## Ba2ZnBiP (space group P2_1/m, monoclinic), holes
HSE06+SOC results
maximum S²σ/τ at 300 K for abs(S) ≥ 100 μV/K: 3.4 ×10¹⁰ W/(m K² s)

## BaIn2Te4 (space group Cccm, orthorhombic), electrons
r²SCAN+SOC results
maximum S²σ/τ at 300 K for abs(S) ≥ 100 μV/K: 2.1 ×10¹⁰ W/(m K² s)
maximum S²σ/τ at 600 K for abs(S) ≥ 100 μV/K: 11 ×10¹⁰ W/(m K² s)